Y₃OsO₇ in #20 was studied in HSE06, where its calculated minimum direct band gap equals 2.42 eV. Within r2SCAN, Ti3Fe3GaSi2 in P-62m is found to have a modulus of rigidity (G) of 88 GPa and a Young's modulus E of 220 GPa. Within r²SCAN+rVV10, Ni₅SnS₂ in #139 is found to have an average partial charge on nickel by Bader partitioning of 0.10 e, an average partial charge on tin by Bader partitioning of 0.57 e and an average partial charge on sulfur by Bader partitioning of -0.52 e. Within r2SCAN, Zr3Ru2Zn in P4/mmm is found to have a volume per atom of 18 Å3/atom. As measured, InN (wurtzite, P63mc) has a thermal conductivity of 1 W/(cm K), or 100 W/(m K) (300 K). indium nitride in #136 (temperature: 300) was studied in Boltzmann equation in PET-MAD, on a structure that the potential relaxed and DFT didn't, where its mean lattice thermal conductivity κ_L at 300 K (BTE, machine learning potential) equals 62.12 W m-1 K-1, its largest principal value of the lattice thermal conductivity tensor at 300 K (machine learning interatomic potential, phonon BTE) equals 74.45 W m-1 K-1, its lattice thermal conductivity along the least conductive direction at 300 K (BTE, machine-learned potential) equals 55.96 W m-1 K-1, its κ_L anisotropy (max/min) at 300 K from the phonon BTE with an ML potential equals 1.33, its average isotopically pure lattice thermal conductivity at 300 K (BTE, machine-learning potential) equals 62.44 W m-1 K-1 and its MLIP-BTE average phonon linewidth normalized by frequency at 300 K equals 0.45 %. CaZr2S4 in Cmcm was studied in r2SCAN, where its 3d-projected local density of states at the Fermi level per eV per calcium atom equals 0.041, its 4d-projected local density of states at the Fermi level per eV per zirconium atom equals 0.98 and its 3p-projected local density of states at the Fermi level per eV per sulfur atom equals 0.085. MgCd₂S₃ in #36 was studied in r2SCAN, where its calculated E_gap equals 2.4 eV. non-crystalline tungsten-silicon (65 at.% W and 35 at.% Si) was studied in r2SCAN (remark: a learned potential made the glass), where its phonon heat capacity C_v(500 K) in the harmonic approximation equals 0.186 J/g·K and its phonon heat capacity C_v(600 K) in the harmonic approximation equals 0.188 J/g·K. MgPb₃Sn₂Te₆ in #12 was studied in PET-OMAD-S (machine-learned potential), where its volume per atom equals 31 Å3/atom. MnRuRhSi in #216 was studied in r2SCAN, where its ħω_p equals 3.11 eV, its rms electron group velocity at E_F equals 3.78 ×10⁵ m/s and its resistivity–mean free path product (ρλ) equals 20.1 ×10⁻¹⁶ Ω m². C on N's site in α-Si3N4 in P31c was studied in the study of a defect in DD-RSH-CAM (with r²SCAN's lattice and size correction), where its depth of the defect donor level below the conduction band edge (DD-RSH-CAM functional) equals 5.23 eV, its DD-RSH-CAM acceptor ionisation energy of the defect, measured from the valence band edge equals 3.36 eV and its DD-RSH-CAM depth of the defect's deepest level from the nearer band edge equals 3.36 eV. Within r2SCAN, LaNiSn in Pnma is found to have a mean La on-site force constant of 94 N/m, a mean Ni on-site force constant of 56 N/m and a mean Sn on-site force constant of 119 N/m. Within r2SCAN, LaZnPO in #166 is found to have a closest La–O contact distance of 2.41 Å and a closest Zn–P contact distance of 2.42 Å. Within r2SCAN, SrLa2ZrO6 in R3 is found to have an rms thermal displacement of O atoms parallel to c at 298 K of 0.102 Å and a r.m.s. amplitude of thermal vibration of O transverse to the c-axis at T = 298 K of 0.091 Å. Within B3PW91, Mg₂Hg₃Se₃Te₂ in #160 ((0001)-plane biaxial strain: +3%, cell clamped out of plane) is found to have a calculated minimum vertical band gap of 0.305 eV. Within r2SCAN, NbPtGa in #187 is found to have a wavelength of the dip in R(λ) of 610 nm and a reflectance at the dip of 52 %. LuNiP in #194 was studied in r2SCAN, where its R at λ = 450 nm equals 30 %, its R at λ = 550 nm equals 48 %, its R at λ = 633 nm equals 51 % and its R at λ = 650 nm equals 50 %. Ca₂(OH)₂BrCl in #156 was studied in r2SCAN, where its energy offset between the first and second valence bands equals 0.00 eV. Within BEEF-vdW, PtPd₄Bi in #12 is found to have a volume per atom of 17 Å3/atom. MoW3Os2Te8 in P1 was studied in PET-OMAD-S (machine-learned potential), where its K_0 equals 46 GPa. Within r2SCAN, Cs4HgGa12Sb6P4 in R3 is found to have a K_0 of 46 GPa. Within r2SCAN, Mn₂NiGa martensite in #119 is found to have a volume per atom of 13 Å3/atom. Within r2SCAN, SrRh₄Si₄ in #137 is found to have an optical dielectric constant (real part, 633 nm) of 2.1 and an imaginary part of the relative permittivity at 633 nm of 15. Within r2SCAN, GeSe2O6 in P21/c (+1% biaxial strain in the (100) plane, other dimensions held) is found to have a lowest optical-branch frequency at the BZ center (negative for an imaginary mode) of 76.73 cm⁻¹, an average high-frequency dielectric constant of 3.292 and a directionally averaged long-wavelength refractive index of 1.814.